Calculated properties

gallium chromium vanadium oxide (Ga2Cr2VO8) (C2/m) by r2SCAN+U → magnetic moment per formula unit 0.00 μB
intermetallic MgYCo4 (F-43m) by HSEsol → magnetic moment per formula unit 5.74 μB